* Fr2MnS2 (space group Ibam): r2SCAN+rVV10 energy above the hull (EAH) 0.0 meV/atom, ρ_calc 5.62 g cm⁻³, formation energy E_f calculated with spin–orbit coupling (SOC) -1.308 eV atom⁻¹
* Bi2SeS2 (space group R-3m): r2SCAN+rVV10 energy above the hull (EAH) 42 meV/atom, atomisation energy per atom 3.20 eV atom⁻¹, ρ_calc 6.86 g cm⁻³, formation energy E_f calculated with spin–orbit coupling (SOC) -0.284 eV atom⁻¹
* C12H8AgN3O3S (space group P-1): r2SCAN+rVV10 energy above the hull (EAH) 382 meV/atom, atomisation energy per atom 5.05 eV atom⁻¹, ρ_calc 2.19 g cm⁻³
* BaPdPuS3 (space group P2_1/m): DFT (r2SCAN) energy above the hull (EAH) 0.0 meV/atom, atomisation energy per atom 4.86 eV atom⁻¹, ρ_calc 6.85 g cm⁻³, formation energy E_f calculated with spin–orbit coupling (SOC) -1.823 eV atom⁻¹
* CsGa(SeO3)2 (space group C2/m): DFT (r2SCAN) energy above the hull (EAH) 0.0 meV/atom, atomisation energy per atom 3.97 eV atom⁻¹, ρ_calc 4.53 g cm⁻³
* Bi(CO3)F (space group P-62m): DFT (r2SCAN) energy above the hull (EAH) 13 meV/atom, atomisation energy per atom 4.90 eV atom⁻¹, ρ_calc 6.76 g cm⁻³, formation energy E_f calculated with spin–orbit coupling (SOC) -1.579 eV atom⁻¹
* PuVO5 (space group C2/c): DFT (r2SCAN) energy above the hull (EAH) 44 meV/atom, atomisation energy per atom 5.89 eV atom⁻¹, ρ_calc 5.59 g cm⁻³, formation energy E_f calculated with spin–orbit coupling (SOC) -2.782 eV atom⁻¹
* CuZnPu2O8 (space group Cmmm): r2SCAN+U energy above the hull (EAH) 143 meV/atom, ρ_calc 8.46 g cm⁻³
* NaLiPuCl5 (space group C2/c): r2SCAN+rVV10 energy above the hull (EAH) 78 meV/atom, atomisation energy per atom 3.87 eV atom⁻¹, ρ_calc 3.47 g cm⁻³, formation energy E_f calculated with spin–orbit coupling (SOC) -2.234 eV atom⁻¹
* K2InNpBr8 (space group P2/m): r2SCAN+rVV10 energy above the hull (EAH) 93 meV/atom, atomisation energy per atom 3.35 eV atom⁻¹, ρ_calc 4.17 g cm⁻³, formation energy E_f calculated with spin–orbit coupling (SOC) -1.553 eV atom⁻¹
* C12H34Cl6O14Tb2 (space group P-1): r2SCAN+rVV10 (remark: 4f levels left out) energy above the hull (EAH) 134 meV/atom, ρ_calc 2.41 g cm⁻³
* Cs2ZnPb (space group Cmcm): DFT (r2SCAN) energy above the hull (EAH) 0.0 meV/atom, atomisation energy per atom 1.64 eV atom⁻¹, ρ_calc 4.93 g cm⁻³, formation energy E_f calculated with spin–orbit coupling (SOC) -0.240 eV atom⁻¹
* BaMoOF4 (space group Pbcm): r2SCAN+U energy above the hull (EAH) 0.0 meV/atom, ρ_calc 5.17 g cm⁻³
* BaBi2SnS6 (space group R3): r2SCAN+rVV10 energy above the hull (EAH) 112 meV/atom, atomisation energy per atom 3.73 eV atom⁻¹, ρ_calc 5.28 g cm⁻³, formation energy E_f calculated with spin–orbit coupling (SOC) -0.734 eV atom⁻¹
* Na3Cd2OsO6 (space group C2/m): DFT (r2SCAN) energy above the hull (EAH) 0.0 meV/atom, atomisation energy per atom 4.03 eV atom⁻¹, ρ_calc 6.49 g cm⁻³, formation energy E_f calculated with spin–orbit coupling (SOC) -1.486 eV atom⁻¹
* K2PaSb2Se6 (space group C2/m): r2SCAN+rVV10 energy above the hull (EAH) 39 meV/atom, atomisation energy per atom 3.80 eV atom⁻¹, ρ_calc 4.91 g cm⁻³, formation energy E_f calculated with spin–orbit coupling (SOC) -1.017 eV atom⁻¹